Computed values

Q: What does r²SCAN give for the Mn-Co-Ga compound Mn3Co4Ga (space group No. 139)?
A: The second-order elastic constant C11 is 378 GPa, the second-order elastic constant C12 is 74.1 GPa, the second-order elastic constant C13 is 148 GPa, the second-order elastic constant C33 is 285 GPa, the second-order elastic constant C44 is 158 GPa and the second-order elastic constant C66 is 76.2 GPa.

Q: What does r²SCAN give for Ca2Cu(AsO4)2·2H2O (space group P21/c)?
A: The second-order elastic constant C11 is 122 GPa, the second-order elastic constant C12 is 50.2 GPa, the second-order elastic constant C13 is 50.2 GPa, the second-order elastic constant C22 is 152 GPa, the second-order elastic constant C23 is 41.0 GPa and the second-order elastic constant C33 is 137 GPa.

Task: estimate the r²SCAN result for the Nb-Pd-In compound NbPd6In (space group No. 123).
Answer: second-order elastic constant C11 267 GPa, second-order elastic constant C12 145 GPa, second-order elastic constant C13 143 GPa, second-order elastic constant C33 255 GPa, second-order elastic constant C44 92.7 GPa and second-order elastic constant C66 105 GPa

Q: What does r²SCAN give for W5Ge3 (tungsten germanide) (space group No. 140)?
A: The second-order elastic constant C11 is 411 GPa, the second-order elastic constant C12 is 214 GPa, the second-order elastic constant C13 is 172 GPa, the second-order elastic constant C33 is 375 GPa, the second-order elastic constant C44 is 81.3 GPa and the second-order elastic constant C66 is 115 GPa.

Task: estimate the r²SCAN result for the Ce-Ni-Al compound CeNi2Al5 (space group No. 71).
Answer: second-order elastic constant C11 196 GPa, second-order elastic constant C12 70.6 GPa, second-order elastic constant C13 37.1 GPa, second-order elastic constant C22 189 GPa, second-order elastic constant C23 71.7 GPa and second-order elastic constant C33 169 GPa

Task: estimate the r²SCAN result for the Ba-Cu-In compound BaCu2In5 (space group No. 71).
Answer: second-order elastic constant C11 88.9 GPa, second-order elastic constant C12 38.6 GPa, second-order elastic constant C13 29.7 GPa, second-order elastic constant C22 118 GPa, second-order elastic constant C23 33.3 GPa and second-order elastic constant C33 88.9 GPa

Q: What does r²SCAN give for ilmenite-type ZnTiO3 (space group No. 148)?
A: The second-order elastic constant C11 is 349 GPa, the second-order elastic constant C12 is 176 GPa, the second-order elastic constant C13 is 114 GPa, the second-order elastic constant C33 is 272 GPa, the second-order elastic constant C44 is 41.6 GPa and the second-order elastic constant C14 is 21.2 GPa.

Task: estimate the r2SCAN+U result for AlWO4 (space group C2/m).
Answer: second-order elastic constant C11 387 GPa, second-order elastic constant C12 158 GPa, second-order elastic constant C13 227 GPa, second-order elastic constant C22 532 GPa, second-order elastic constant C23 154 GPa and second-order elastic constant C33 403 GPa

Q: What does r²SCAN give for Hf2Pd9Au (space group P4/mmm)?
A: The second-order elastic constant C11 is 246 GPa, the second-order elastic constant C12 is 149 GPa, the second-order elastic constant C13 is 150 GPa, the second-order elastic constant C33 is 243 GPa, the second-order elastic constant C44 is 90.8 GPa and the second-order elastic constant C66 is 100 GPa.

Task: estimate the r²SCAN result for ScIrPdAl (space group F-43m).
Answer: second-order elastic constant C11 179 GPa, second-order elastic constant C12 170 GPa and second-order elastic constant C44 78.9 GPa

Task: estimate the r²SCAN result for Sc5P4S (space group No. 87).
Answer: second-order elastic constant C16 16.8 GPa

Q: What does r²SCAN give for HfRhPtAu (space group I-4m2)?
A: The second-order elastic constant C11 is 285 GPa, the second-order elastic constant C12 is 167 GPa, the second-order elastic constant C13 is 185 GPa, the second-order elastic constant C33 is 303 GPa, the second-order elastic constant C44 is 114 GPa and the second-order elastic constant C66 is 120 GPa.